DFT results

We ran DFT (r2SCAN) on CaF5Sr (space group P4/mmm) and found that its plasmonic quality factor −ε1/ε2 at 633 nm is 0.16, its total solar absorptance of an opaque surface is 82 %, its daylight transmittance of a 10 nm film is 96 %, its hyperbolic spectral bandwidth Δ(ħω) is 0.10 eV and its interband ε2 averaged over 800–2500 nm is 5.3.